Simulation summary

Q: What does r2SCAN give for AgInS2 (R-3m)?
A: The clamped-ion dielectric permittivity ε(∞) is 9.45, the ε_ionic is 15.2, the refractive index is 3.07, the birefringence is 0.008, the reflectance R (hν < Eg) is 0.259 and the electronic polarizability αe is 14.1 Å³ per formula unit.
As measured, AgInS2 (chalcopyrite, I-42d) has a refractive index of 2.5.

Q: What does r²SCAN+U and HSE06 give for CeClO (P4/nmm)?
A: The clamped-ion dielectric permittivity ε(∞) is 3.98, the ε_ionic is 11.6, the refractive index is 1.99, the birefringence is 0.059, the reflectance R (hν < Eg) is 0.110 and the electronic polarizability αe is 6.82 Å³ per formula unit.

Task: estimate the r²SCANh result for TbPO4 (I41/amd).
Answer: clamped-ion dielectric permittivity ε(∞) 3.05

Task: estimate the r2SCAN result for BaCl2Hg2O2 (P4/mbm).
Answer: clamped-ion dielectric permittivity ε(∞) 4.05, ε_ionic 8.00, refractive index 2.01, birefringence 0.060, reflectance R (hν < Eg) 0.113 and electronic polarizability αe 18.5 Å³ per formula unit

Q: What does HSE06 give for Ni15Ti4O24 (P-3m1)?
A: The clamped-ion dielectric permittivity ε(∞) is 4.88, the refractive index is 2.21, the birefringence is 0.005, the reflectance R (hν < Eg) is 0.142 and the electronic polarizability αe is 58.4 Å³ per formula unit.

Q: What does HSE06 give for Cs2LiAsO4 (Cmc21)?
A: The clamped-ion dielectric permittivity ε(∞) is 2.68, the refractive index is 1.64, the birefringence is 0.009, the reflectance R (hν < Eg) is 0.058 and the electronic polarizability αe is 12.9 Å³ per formula unit.

Q: What does HSE06 give for ludwigite-type BGaNi2O5?
A: The clamped-ion dielectric permittivity ε(∞) is 3.79, the refractive index is 1.95, the birefringence is 0.074, the reflectance R (hν < Eg) is 0.103 and the electronic polarizability αe is 9.61 Å³ per formula unit.

Task: estimate the r²SCAN+U and HSE06 result for AlCrO8W2 (P2/c).
Answer: clamped-ion dielectric permittivity ε(∞) 6.02, ε_ionic 11.7, refractive index 2.45, birefringence 0.209, reflectance R (hν < Eg) 0.177 and electronic polarizability αe 18.4 Å³ per formula unit

Task: estimate the HSE06 result for Ca2OP2Sr2 (I4/mmm).
Answer: clamped-ion dielectric permittivity ε(∞) 6.12, refractive index 2.47, birefringence 0.068, reflectance R (hν < Eg) 0.180 and electronic polarizability αe 24.8 Å³ per formula unit

Task: estimate the r²SCAN and r²SCAN+rVV10 result for Cl4OW (I4).
Answer: clamped-ion dielectric permittivity ε(∞) 4.14, ε_ionic 1.85, refractive index 2.04, birefringence 0.103, reflectance R (hν < Eg) 0.116 and electronic polarizability αe 16.9 Å³ per formula unit

Q: What does HSE06 give for C4H6CoO6 (P2_1/c)?
A: The clamped-ion dielectric permittivity ε(∞) is 2.59, the refractive index is 1.61, the birefringence is 0.077, the reflectance R (hν < Eg) is 0.055 and the electronic polarizability αe is 12.2 Å³ per formula unit.

Task: estimate the r²SCAN and r²SCAN+rVV10 result for BaCaSe4Sr2 (P2/m).
Answer: clamped-ion dielectric permittivity ε(∞) 4.86, ε_ionic 6.94, refractive index 2.21, birefringence 0.006, reflectance R (hν < Eg) 0.141 and electronic polarizability αe 33.1 Å³ per formula unit

Q: What does HSE06 give for C14H10O6U (C2/m)?
A: The clamped-ion dielectric permittivity ε(∞) is 2.92, the refractive index is 1.71, the birefringence is 0.297, the reflectance R (hν < Eg) is 0.069 and the electronic polarizability αe is 30.5 Å³ per formula unit.

Q: What does HSE06 give for LiAsF6 (R-3)?
A: The clamped-ion dielectric permittivity ε(∞) is 1.96, the refractive index is 1.40, the birefringence is 0.001, the reflectance R (hν < Eg) is 0.028 and the electronic polarizability αe is 5.33 Å³ per formula unit.

Task: estimate the HSE06, on the structure from r²SCAN+U result for CoCu2O5Si (C2/m).
Answer: clamped-ion dielectric permittivity ε(∞) 3.59

Task: estimate the HSE06 result for MgFeTi4O10 (Amm2).
Answer: clamped-ion dielectric permittivity ε(∞) 4.67, refractive index 2.16, birefringence 0.081, reflectance R (hν < Eg) 0.135 and electronic polarizability αe 24.2 Å³ per formula unit

Q: What does r²SCAN and r²SCAN+rVV10 give for SrBi2Ta2O9 (Cmc21)?
A: The clamped-ion dielectric permittivity ε(∞) is 4.52, the ε_ionic is 29.8, the refractive index is 2.13, the birefringence is 0.064, the reflectance R (hν < Eg) is 0.130 and the electronic polarizability αe is 29.5 Å³ per formula unit.
Measurements on it find an electronic permittivity of 5.3. Measurements on SrBi2Ta2O9 (Cmc21) find a refractive index of 2.25 (film, at 1064 nm).

Task: estimate the r2SCAN result for TiSnGeO6 (P-31c).
Answer: clamped-ion dielectric permittivity ε(∞) 4.91, ε_ionic 16.1, refractive index 2.22, birefringence 0.165, reflectance R (hν < Eg) 0.143 and electronic polarizability αe 12.7 Å³ per formula unit

Task: estimate the r2SCAN result for Be2F7LiNa2 (P-42_1m).
Answer: clamped-ion dielectric permittivity ε(∞) 1.78, ε_ionic 4.62, refractive index 1.33, birefringence 0.003, reflectance R (hν < Eg) 0.021 and electronic polarizability αe 6.70 Å³ per formula unit

Q: What does r2SCAN give for YTa(PO4)2(SO4) (Cc)?
A: The clamped-ion dielectric permittivity ε(∞) is 2.76, the ε_ionic is 5.91, the refractive index is 1.66, the birefringence is 0.024, the reflectance R (hν < Eg) is 0.062 and the electronic polarizability αe is 23.2 Å³ per formula unit.